AcAsO3 (P2_1/m) was studied in DFT (r2SCAN), where its unit cell volume equals 153.3 Å³ and its number of formula units Z equals 2.
Ni3Sn2Bi2 (C2/m) was studied in DFT (r2SCAN), where its unit cell volume (Z = 2) equals 270.1 Å³ and its volume per atom equals 19.29 Å³.
SnCuSc (P6_3mc) was studied in DFT-PBE, where its unit cell volume (Z = 2) equals 116.5 Å³ and its volume per atom equals 19.41 Å³.
Within r²SCAN+rVV10, In3Co3P4 (P2_1/m) is found to have a unit cell volume of 654.4 Å³ and a number of atoms in the cell of 40.
Within optB88-vdW, zabuyelite (Li2CO3) (C2/c) is found to have a unit cell volume of 233.5 Å³, a number of atoms in the cell of 24 and a volume per atom of 9.730 Å³.
Within r²SCAN+rVV10, CuKSe (P6_3/mmc) is found to have a unit cell volume of 141.2 Å³ and a number of formula units Z of 2.
half-Heusler CoNbGe was studied in DFT (r2SCAN), where its unit cell volume (Z = 4) equals 182.3 Å³.
Within DFT-PBEsol, NbMoN (P3m1) is found to have a unit cell volume of 38.24 Å³ and a number of atoms in the cell of 3.
Within DFT (r2SCAN), NiTi2Te4 (P2/c) is found to have a unit cell volume (Z = 2) of 327.5 Å³.
TaF5 (C2/m) was studied in r²SCAN+rVV10, where its unit cell volume equals 635.0 Å³ and its number of formula units Z equals 8.
Within DFT (r2SCAN), Al2GaB6 (R-3m) is found to have a unit cell volume (hexagonal axes) of 237.0 Å³ and a number of formula units Z of 3.
Within SG4, HfMo8 (I4/mmm) is found to have a unit cell volume (Z = 2) of 285.0 Å³ and a volume per atom of 15.83 Å³.